Computed values

[r2SCAN meta-GGA] Cu2GdGe2 (space group I4/mmm, #139): states at the Fermi level = 0.23 per eV per atom
[r2SCAN meta-GGA] MnScP (space group P-62m, #189): log moment slope with log volume = 0.92, hydrostatic bulk modulus = 115 GPa
[HSE06 hybrid DFT] Al7GaO12 (space group R-3, #148), substitutional fluorine impurity at the oxygen site, site 18f at 0.0 0.16 0.25 (remark: further charges may be stable): transition level above valence band (+1/-1) = 6.68 eV, transition level below conduction band (+1/-1) = 0.77 eV
[r2SCAN meta-GGA] Os3Mo (space group P6_3/mmc, #194): density = 19.26 g/cm³, energy above competing phases = -8 meV/atom, cohesive energy = 7.48 eV/atom, states at Fermi level = 0.77 per eV per atom
[r2SCAN meta-GGA] Cu3Ca2Si5 (space group Ibam, #72): mean Bader charge (Ca) = 1.38 e, mean Bader charge (Cu) = -0.44 e, mean Bader charge (Si) = -0.29 e
[r2SCAN meta-GGA] BiO2 (space group C2/c, #15), +2% uniaxial strain along [001]: longest distance from O to its first shell of neighbours = 2.330 Å, mean transverse strain = -0.224 %
[HSE06 hybrid DFT] Sn2NiF6 (space group P-3, #147): computed least direct gap = 4.71 eV, computed band gap with spin-orbit coupling = 4.70 eV
[r2SCAN meta-GGA] LaPdAu (space group P-62m) (remark: metallic, and in good metals electrons carry most of the heat): bulk over shear modulus = 3.55, longitudinal sound speed = 3.41 km/s, transverse sound speed = 1.54 km/s, mean sound speed = 1.74 km/s, Debye temperature = 184 K, minimum lattice thermal conductivity = 0.45 W/(m K)
[r2SCAN meta-GGA] Pd5Ba2Ge3 (space group Ibam, #72): field gradient Vzz (Ba) = -4.08 ×10²¹ V/m², field gradient's asymmetry (Ba) = 0.93, quadrupole coupling size (Ba) = 23.3 MHz, highest NQR line (Ba) = 13.2 MHz
[r2SCAN meta-GGA] Sn3GaZr5 (space group P6_3/mcm, #193): bulk modulus = 115 GPa
[r2SCAN with HSE06 band edges] RbH2I3O9 (space group P1), Ca on Rb's site, site 1a at 0.28 0.63 0.3, in equilibrium with the phases into which the crystal would decompose: formation energy with Fermi level at valence band top (charge +1) = -0.28 eV, formation energy with Fermi level at valence band top (charge 0) = 3.25 eV, formation energy with Fermi level at valence band top (charge -1) = 5.58 eV
[r2SCAN meta-GGA] Sn2Pt9Hf (space group P4/mmm, #123): interband ε2 (0.5 eV) = 17, interband ε2 (0.75 eV) = 19, interband ε2 (1 eV) = 24, interband ε2 (1.25 eV) = 32, interband ε2 (1.5 eV) = 34, interband ε2 (2 eV) = 37
[r2SCAN meta-GGA] BiHo3Na4O8 (space group R-3m, #166): mean Bader basin volume (Na) = 8.5 Å³, mean Bader basin volume (Ho) = 13.2 Å³, mean Bader basin volume (Bi) = 17.9 Å³, mean Bader basin volume (O) = 16.4 Å³
[r2SCAN+rVV10] Bi2CuLa (space group P4/nmm, #129) (remark: metallic, and in good metals electrons carry most of the heat): longitudinal sound speed = 3.24 km/s, transverse sound speed = 1.69 km/s, mean sound speed = 1.90 km/s, Debye temperature = 190 K, minimum lattice thermal conductivity = 0.42 W/(m K)
[r2SCAN+rVV10] CoCs2Se2 (space group Ibam, #72): field gradient Vzz (Cs) = -5.17 ×10²¹ V/m², field gradient's asymmetry (Cs) = 0.44, quadrupole coupling size (Cs) = 0.428 MHz, highest NQR line (Cs) = 0.090 MHz, field gradient Vzz (Co) = -2.04 ×10²¹ V/m², field gradient's asymmetry (Co) = 0.68
[r2SCAN meta-GGA] Ga10AgLa2 (space group I4/mmm, #139): colour CIELAB (L*) = 83, colour CIELAB (a*) = 1, colour CIELAB (b*) = -1, colour CIELAB (C*) = 1